Task: estimate the DFT-HSE06 result for an interstitial carbon atom (C_i) in melt-quenched amorphous tantalum-oxygen (28.6 at.% Ta and 71.4 at.% O) (site average) (remark: this method failed its lab check; a learned potential made the glass).
Answer: ε(4-/2-) − Ev 3.96 eV, Ec − ε(4-/2-) 0.93 eV, ε(1-/2+) − Ev 3.85 eV, Ec − ε(1-/2+) 1.03 eV, ε(2-/1+) − Ev 3.76 eV and Ec − ε(2-/1+) 1.12 eV